Simulation summary

* Rb3NpV2Se6 (C2/m): r2SCAN+rVV10 total magnetic moment per formula unit 8.00 μB
* Li$_{2}$Cd$_{3}$H (P$\bar{3}$m1): DFT-r2SCAN magnetic moment 0.00 μB per formula unit
* Ca$_{2}$Pt$_{3}$O$_{8}$ (R$\bar{3}$m): DFT-r2SCAN total magnetic moment 0.00 μB per formula unit
* CaZr(BO$_{3}$)$_{2}$ (calcium zirconium borate) (R$\bar{3}$): r2SCAN+U total magnetic moment per formula unit 0.00 μB
* Ge$_{4}$Te$_{3}$I$_{2}$ (P$\bar{3}$m1): r2SCAN+D4 magnetic moment 0.00 μB per formula unit
* Li$_{3}$NpN$_{3}$ (Pm$\bar{3}$m): DFT-r2SCAN total magnetic moment per formula unit 0.00 Bohr magnetons
* rock-salt europium(II) sulfide (Fm$\bar{3}$m): DFT-r2SCAN net magnetic moment 7.0 μB per formula unit
* CdZn$_{7}$O$_{8}$ (Cm): DFT-r2SCAN total spin moment 0.00 μB/formula unit
* Ra$_{3}$Sn$_{2}$Te$_{6}$ (R$\bar{3}$c): DFT-HSE06 net moment 0.00 μB/formula unit
* Sc$_{4}$PdTe (Pnma): DFT-r2SCAN net magnetic moment 0.00 μB per formula unit
* paramelaconite (Cu$_{4}$O$_{3}$): BEEF-vdW (remark: other calculations of this phase find no net moment) net magnetic moment 1.06 μB per formula unit
* TiCrC$_{2}$ (P6$_{3}$/mmc): DFT-r2SCAN magnetic moment 0.00 μB/formula unit